Simulation summary

Calculations on Tl3Pb2CrSe6 in C2/m with r2SCAN+rVV10 yield a nearest neighbours (Cr–Se) of 2.55 Å, a nearest neighbours (Pb–Se) of 2.97 Å and a nearest neighbours (Tl–Se) of 3.01 Å. Calculations on Zr2CuGeSi3 in Cmcm with r²SCAN yield a nearest neighbours (Cu–Si) of 2.38 Å, a nearest neighbours (Si–Si) of 2.41 Å, a nearest neighbours (Ge–Si) of 2.62 Å and a nearest neighbours (Zr–Si) of 2.74 Å. With r²SCAN, we obtain for Au<sub>6</sub>CuCa<sub>3</sub>Ge<sub>4</sub> in #44 a nearest neighbours (Au–Ge) of 2.55 Å, a nearest neighbours (Ge–Ge) of 2.62 Å, a nearest neighbours (Cu–Au) of 2.64 Å, a nearest neighbours (Cu–Ge) of 2.64 Å and a nearest neighbours (Ca–Au) of 3.03 Å. Calculations on Fe<sub>2</sub>La<sub>2</sub>C<sub>3</sub> in #12 with r²SCAN yield a nearest neighbours (Fe–C) of 1.85 Å and a nearest neighbours (La–C) of 2.60 Å. With r2SCAN+U, we obtain for CrNiMg<sub>6</sub>O<sub>8</sub> in #123 a nearest neighbours (Mg–O) of 2.05 Å, a nearest neighbours (Cr–O) of 2.06 Å and a nearest neighbours (Ni–O) of 2.12 Å. Calculations on EuZrAs2 in R-3m with r²SCAN yield a nearest neighbours (Zr–As) of 2.77 Å and a nearest neighbours (Eu–As) of 2.98 Å. Calculations on Al<sub>3</sub>Mo<sub>2</sub>Sc<sub>4</sub>C<sub>3</sub> in #15 with r²SCAN yield a nearest neighbours (Mo–C) of 2.08 Å, a nearest neighbours (Sc–C) of 2.27 Å and a nearest neighbours (Al–Al) of 2.68 Å. Calculations on wolframite-type gallium orthoniobate with r²SCAN yield a nearest neighbours (Nb–O) of 1.89 Å and a nearest neighbours (Ga–O) of 1.94 Å. Calculations on BeRb<sub>2</sub>GeSe<sub>4</sub> in #70 with r2SCAN+rVV10 yield a nearest neighbours (Be–Se) of 2.27 Å, a nearest neighbours (Ge–Se) of 2.34 Å and a nearest neighbours (Rb–Se) of 3.58 Å. Calculations on ZrSrP<sub>2</sub> in #166 with r²SCAN yield a nearest neighbours (Zr–P) of 2.70 Å and a nearest neighbours (Sr–P) of 3.02 Å. Calculations on AuNaKSb in #38 with r2SCAN+rVV10 yield a nearest neighbours (Au–Sb) of 2.66 Å, a nearest neighbours (K–Sb) of 3.36 Å and a nearest neighbours (Na–Sb) of 3.37 Å. Calculations on SnAl<sub>5</sub>Ba<sub>5</sub> in #187 with r²SCAN yield a nearest neighbours (Al–Al) of 2.71 Å, a nearest neighbours (Ba–Al) of 3.50 Å and a nearest neighbours (Ba–Sn) of 3.50 Å. Calculations on Pt<sub>3</sub>Tc in #139 with r²SCAN yield a nearest neighbours (Pt–Pt) of 2.75 Å and a nearest neighbours (Tc–Pt) of 2.75 Å. With r2SCAN+rVV10, we obtain for C<sub>10</sub>H<sub>12</sub>MoO<sub>2</sub>S<sub>4</sub> in #2 a nearest neighbours (H–C) of 1.09 Å, a nearest neighbours (C–O) of 1.15 Å, a nearest neighbours (C–C) of 1.37 Å, a nearest neighbours (C–S) of 1.71 Å and a nearest neighbours (Mo–C) of 1.99 Å. With r²SCAN, we obtain for CsCl-type PdLu a nearest neighbours (Lu–Pd) of 2.96 Å. Calculations on Ir<sub>4</sub>MgGe<sub>6</sub> in #121 with r²SCAN yield a nearest neighbours (Ir–Ge) of 2.40 Å and a nearest neighbours (Mg–Ir) of 2.93 Å.